Calculated properties

| Compound | Symmetry | System | Theory | Result |
|---|---|---|---|---|
| CrPd2Pt | P4/mmm, #123 | - | r2SCAN meta-GGA | slope of ln(magnetic moment) vs. ln(volume) 0.62; bulk modulus 187 GPa |
| InAl4P2N3 | R3m, #160 | - | PET-OMat-S (machine-learned potential) | min. optical phonon freq. at Γ (imag. as negative) 59.78 cm⁻¹ |
| SrVO3 | P6_3/mmc, #194 | double counting: fixed, bands: r2scan, kelvin: 600 | r2SCAN+DMFT at 600 K with a fixed double counting | spectral weight on magnetic ions normalised to the total at the poorer edge of the DMFT energy gap, assigned 0 if there is no gap or a broad band sets it 0.00 % |
| Mg2RhAg | P4/mmm, #123 | - | r2SCAN meta-GGA | bulk modulus K 91 GPa |
| SrZn2O3 | Immm | F on O's site, site 2c at 0.5 0.5 0, in the growth that favours it most | r2SCAN with HSE06 band edges | defect formation energy ΔHD,q (q = +1, EF = EV) -1.28 eV; defect formation energy ΔHD,q (q = 0, EF = EV) 1.69 eV |
| KIrV2O8 | C2/m, #12 | - | r2SCAN meta-GGA | modulus of the vanadium nuclear quadrupole coupling e²Qq/h 2.48 MHz; highest-frequency V NQR line 0.502 MHz |
| Na2Cu2NpTe4 | P-1, #2 | - | r2SCAN+rVV10 | m*_DOS (electrons) 6.4 m0; effective density of states for electrons at room temperature 4.1e+20 cm⁻³; gap to the next-higher conduction band in the same spin channel 0.04 eV; effective mass (holes) 1.9 m0; hole density-of-states effective mass 3.4 m0; effective density of states in the valence band at room temperature 1.6e+20 cm⁻³ |
| monoclinic gallium oxide | - | Al-Be pair (Al_Ga–Be_Ga) | HSE06 hybrid DFT | magnetic moment (q = +1) 2 Bohr magnetons; magnetic moment (q = 0) 1 Bohr magnetons; magnetic moment (q = -1) 0 Bohr magnetons |
| Ca2SnRuO6 | P2_1/c, #14 | - | r2SCAN meta-GGA | me* along b 3.6 m0; electron eff. mass (14° off the (100) normal) 4.0 m0; me* (14° from [001]) 8.3 m0 |
| ordered Ta1.5Nb0.5W | P4/mmm, #123 | - | DFT (PBEsol) | min. optical phonon freq. at Γ (imag. as negative) 66.64 cm⁻¹ |
| Y4Ta12O35S | Cm | - | r2SCANh | calculated band gap with SOC 3.48 eV; ρ_calc 7.96 g/cm^3; E_hull (compound itself excluded from the hull) 42 meV per atom |
| Zr2Ni2Sn(100) slab | P4_2/mnm, #136 | film thickness 3.5 Å | r2SCAN meta-GGA | vacuum work function 3.72 eV |